Computed values

Crystal & Symmetry & System & Functional & Result \\
\hline
CuZn2InSe4 & I-42m & Cr on Zn's site & r²SCAN with HSE06 band edges & number of unpaired spins in charge state +2 2; number of unpaired spins in charge state +1 3; number of unpaired spins in charge state 0 4 \\
ScBi₃Se₆ & #11 & (010) slab, film thickness 8.0 Å & PBEsol & surface energy γ 0.4 J m⁻² \\